Crystal; Space group; Functional; Result
PdCu5; P-62m; PBEsol; cell volume (6 atoms) 71.69 Å³
MgGa2SnAs4; I-42m; r2SCAN+rVV10; "unit cell volume 397.4 Å³; number of atoms in the cell 16"
Co2Ni4Si3; Pnma; r2SCAN; "volume of the conventional unit cell 382.7 Å³; number of formula units Z 4; volume per atom 10.63 Å³"
In2Al2N3Sb; P3m1; r2SCAN+D3(BJ); conventional cell volume (Z = 1) 130.9 Å³
InNaSe; P4/mmm; PBE; unit cell volume (3 atoms) 95.11 Å³
Sn5Se4Te; C2/m; PET-OMat-S (machine-learned potential); "cell volume V 575.0 Å³; number of atoms in the cell 20; volume per atom 28.75 Å³"
Ir6Zn5Sn; Immm; r2SCAN; cell volume (Z = 2) 337.7 Å³
Hg2SiS4; I-42m; HSE06; cell volume (14 atoms) 350.0 Å³